## NaSr2InCl6 [R3]
r2SCAN+rVV10 results
basal-plane hole effective mass: 14 m_0
hole effective mass along the c axis: 2.7 m_0

## Na2SrNp2O7 [I4/mmm, tetragonal]
DFT-r2SCAN results
basal-plane hole effective mass: 2.1 m_0

## (H3O)Cl·5H2O [Pbcm, orthorhombic]
r2SCAN+rVV10 results
m*h,b: 7.1 m_0
hole mass along the a-axis: 8.7 m_0

## CuMnIO6 [P42nm]
DFT-r2SCAN results
basal-plane hole effective mass: 2.9 m_0
hole effective mass along the c axis: 10 m_0

## RbScPuCl6 [P-31c, trigonal]
r2SCAN+rVV10 results
basal-plane hole effective mass: 22 m_0

## CuMgSi2O6 [C2/c, monoclinic]
DFT-r2SCAN results
m*h,b: 8.2 m_0
[10−1] hole mass: 26 m_0

## Ba3Fe(BO3)3 [R-3, rhombohedral]
r2SCAN+U results
basal-plane hole effective mass: 12 m_0
hole effective mass along the c axis: 7.1 m_0

## NaPdPaTe3 [Cmcm, orthorhombic]
r2SCAN+rVV10 results
hole mass along the a-axis: 0.48 m_0
hole effective mass along the c axis: 2.5 m_0